DFT results

compound & symmetry & system & method & remark & result & observed \\
\hline
tetragonal ordered Hg$_{0.5}$Cd$_{0.5}$Te & I$\bar{4}$2d, #122 & valence-band holes & HSE06 + SOC & - & (PF/τ)_max (900 K, abs(S) ≥ 100 μV/K) 27 ×10¹⁰ W/(m K² s) & - \\
orthorhombic strontium calcium titanium oxide SrCaTi$_2$O$_6$ & Cmcm, #63 & - & DFT-r2SCAN & - & ρ$_{calc}$ 4.59 g/cm3; decomposition energy ΔE$_d$ (compound minus competing phases) 15 meV per atom; cohesive energy per atom 6.46 eV per atom & - \\
zinc-blende BN & - & H$_{i}$–H$_{i}$ & DFT-HSE06 & - & metastable trap level E$_t$ − E$_v$ (2+/+) 2.95 eV; metastable trap depth E$_c$ − E$_t$ (2+/+) 2.84 eV; metastable trap level E$_t$ − E$_v$ (+/0) 0.93 eV; metastable trap depth E$_c$ − E$_t$ (+/0) 4.87 eV & - \\
tetragonal bismuth ruthenium oxide Bi$_2$RuO$_6$ & P4$_2$/mnm, #136 & - & DFT-r2SCAN & - & total DOS at the Fermi energy calculated with SOC 0.23 per eV per atom & - \\
orthorhombic KCuPO$_4$ & Pbca, #61 & - & DFT-r2SCAN & - & total magnetic moment per atom 0.00 Bohr magnetons per atom & - \\
rhombohedral InTeS$_2$ & R$\bar{3}$m, #166 & - & r2SCAN+rVV10 & - & total magnetic moment per atom 0.00 Bohr magnetons per atom & - \\
Ag2MgSiO4 & I-4 & at 8 GPa & SCAN & - & electron effective mass m* 0.39 m0 & - \\
carlinite (Tl$_2$S) & - & - & vdW-DF-cx & - & formation enthalpy -0.34 eV per atom & Tl2S (anti-CdI2 type): formation enthalpy = -97 kJ/mol \\
Co–Y glass (79 at.% Co and 21 at.% Y) & - & - & DFT-r2SCAN & a learned potential made the glass & constant-volume specific heat (harmonic approximation, 500 K) 0.374 J/(g K); constant-volume specific heat (harmonic approximation, 600 K) 0.376 J/(g K) & - \\
tetragonal magnesium indium aluminum telluride MgInAlTe$_4$ & I$\bar{4}$, #82 & - & r2SCAN+rVV10 shifted to the HSE06 gap & - & n$_∞$ 2.67; electronic contribution to the dielectric constant 7.14; refractive index at 589 nm 3.01; birefringence Δn at long wavelengths 0.030; refractive-index anisotropy at 589 nm 0.056; photon energy hν at the 1 per micron onset of direct absorption 2.41 eV & - \\
hexagonal intermetallic SrHfCu$_4$Al$_2$ & P$\bar{6}$m2, #187 & lattice parameters set to CaHfCu$_4$Al$_2$ values & DFT-PBEsol & - & electronic DOS in a window of about ±0.2 eV centered on the Fermi energy 0.475 states/eV per atom & - \\
trigonal AlGeP & P3m1, #156 & valence-band holes & r2SCAN + SOC & The undoped crystal's own electrons and holes change the coefficient by 10 μV/K or more up to 10¹⁸ per cm³ at 900 K, and the second set's often at heavier doping and lower temperature too. Those values hang on the gap, and on giving electrons and holes the same relaxation time. r2SCAN usually makes a gap too narrow. HSE06 gives these bands a gap of 1.20 eV & maximum PF/τ at 300 K 5.3 ×10¹⁰ W/(m K² s); maximum PF/τ at 600 K 15 ×10¹⁰ W/(m K² s); maximum PF/τ at 900 K 26 ×10¹⁰ W/(m K² s) & - \\
triclinic ZnTaO$_3$F & P$\bar{1}$, #2 & 300 K & DFT-r2SCAN & - & median mean free path of heat carriers 12 nm; median v$_g$ (heat carriers) 2.4 km s⁻¹; median τ$_{ph}$ (heat carriers) 5.2 ps & - \\
orthorhombic barium calcium zinc phosphide BaCaZnP$_2$ & Cmc2$_1$, #36 & - & r2SCAN+rVV10 and r2SCAN & - & frequency of the strongest Raman-active phonon 295 cm-1; percent area of the most intense Raman band 12; Raman efficiency (strongest line) 570 ×10⁻⁹ per cm per sr; Raman efficiency (total) 4700 ×10⁻⁹ per cm per sr; ⟨ε$_∞$⟩ 8.85 & - \\
tetragonal hafnium nickel tin antimonide Hf$_{10}$NiSnSb$_4$ & I422, #97 & - & DFT-r2SCAN & - & Im ε$_{inter}$ at ħω = 0.5 eV 69; Im ε$_{inter}$ at ħω = 0.75 eV 50; Im ε$_{inter}$ at ħω = 1 eV 38; Im ε$_{inter}$ at ħω = 1.25 eV 30; Im ε$_{inter}$ at ħω = 1.5 eV 24; Im ε$_{inter}$ at ħω = 2 eV 16 & - \\
CdGaAsS & R3m & - & DFT-r2SCAN & signs depend on the cell's orientation & ionic contribution to the electro-optic coefficient r$_{33}$ -0.40 pm/V; ionic contribution to the electro-optic coefficient r$_{22}$ 0.92 pm/V; ionic contribution to the electro-optic coefficient r$_{51}$ 0.07 pm/V; ionic contribution to the electro-optic coefficient r$_{13}$ 0.11 pm/V & - \\
monoclinic yttrium zirconium nitride Y$_2$Zr$_2$N$_3$ & C2/m, #12 & (001) surface, t$_{film}$ = 5.5 Å & r2SCAN+D3(BJ)-ATM+SOC & - & calculated E$_g$ 0.00 eV & - \\
orthorhombic barium niobium oxide BaNb$_2$O$_6$ & C222$_1$, #20 & V$_{O}$ defect, Wyckoff site 8c, atomic coordinates -0.0, 0.16, 0.61 & DFT-HSE06 & further charges may be stable; The perfect crystal gains by a distortion that a defect or a carrier set off in another calculation, so it is probably unstable at 0 K, and these numbers are for the undistorted form & trap level E$_t$ − E$_v$ (2+/+) 4.05 eV; trap depth E$_c$ − E$_t$ (2+/+) 0.39 eV & - \\
tetragonal SrGeSSe & P4/mmm, #123 & - & DFT (LDA) & - & cell volume per atom 24.1 Å³ per atom & - \\
tetragonal zinc bromide ZnBr$_2$ & I4$_1$/acd, #142 & Zn$_{i}$ defect, under the most favorable growth conditions for the defect & r2SCAN+rVV10 with HSE06 band edges & further charges may be stable & formation energy in the +2 charge state with the Fermi level at the valence band maximum -2.81 eV; formation energy in the +1 charge state with the Fermi level at the valence band maximum -0.44 eV; formation energy in the 0 charge state with the Fermi level at the valence band maximum 2.16 eV & - \\
monoclinic niobium cobalt boride NbCo$_2$B & P2$_1$/c, #14 & (011) surface, top layer B, then Co & DFT-r2SCAN & - & tensile surface stress τ averaged over in-plane directions 2.3 N/m & - \\
monoclinic intermetallic Sr$_2$Ni & C2/m, #12 & - & r2SCAN+rVV10 & - & product of resistivity and electron mean free path along the least favourable axis 69.4 ×10⁻¹⁶ Ω m² & - \\
hexagonal molybdenum iron phosphide MoFeP & P$\bar{6}$2m, #189 & - & DFT-r2SCAN & - & orbital-resolved DOS at E$_F$ for Mo 4d (eV⁻¹ per Mo atom) 1.10; orbital-resolved DOS at E$_F$ for Fe 3d (eV⁻¹ per Fe atom) 0.91; orbital-resolved DOS at E$_F$ for P 3p (eV⁻¹ per P atom) 0.069 & - \\
hexagonal cesium neptunium selenide CsNpSe$_2$ & P6$_3$/mmc, #194 & - & DFT-HSE06 & - & calculated E$_g$ 1.32 eV & - \\
rhombohedral lithium scandium neptunium selenide Li$_4$Sc$_3$NpSe$_8$ & R$\bar{3}$m, #166 & - & DFT-r2SCAN & - & ⟨q$_{Bader}$⟩(Li) 0.91 e; ⟨q$_{Bader}$⟩(Sc) 1.81 e; ⟨q$_{Bader}$⟩(Np) 1.78 e; ⟨q$_{Bader}$⟩(Se) -1.35 e & - \\
tetragonal intermetallic NbCoIrGa & I$\bar{4}$m2, #119 & - & DFT-r2SCAN & - & average interband ε₂ between 800 and 2500 nm 34 & - \\
monoclinic sodium palladium chloride Na$_2$PdCl$_6$ & P2$_1$/c, #14 & - & DFT-HSE06 & - & calculated minimum direct band gap 2.78 eV; calculated band gap including spin-orbit coupling 2.73 eV & - \\
monoclinic lithium barium neptunium oxide LiBaNpO$_5$ & C2/c, #15 & - & DFT-r2SCAN & - & hole effective mass at 3 degrees from the direction perpendicular to the bc plane 1.2 m0; m$_h$* along b 2.4 m0; hole eff. mass (3° from c) 5.7 m0 & - \\
L12 Pt$_3$Cd & - & -0.8% (001) biaxial strain & DFT-PBEsol & - & lowest zone-center optical phonon frequency (negative if imaginary) 114.8 cm-1 & - \\
Co3CrO8 & Cc & - & r2SCAN+U & - & largest sphere-integrated spin magnetic moment 1.73 Bohr magnetons; average spin splitting within 1 eV below the valence band maximum 0.046 eV; mean spin-splitting energy over the first 1 eV of the unoccupied bands 0.090 eV & - \\
orthorhombic AgNiSbS$_3$ & P2$_1$2$_1$2$_1$, #19 & - & DFT-r2SCAN & - & E above hull 33 meV per atom; cohesive energy per atom 3.46 eV per atom; ρ$_{calc}$ 5.00 g/cm3; formation enthalpy with spin-orbit coupling -0.301 eV per atom & - \\
trigonal niobium vanadium gallium carbide NbVGaC & P$\bar{3}$m1, #164 & - & DFT-r2SCAN & - & incompressibility 181 GPa & - \\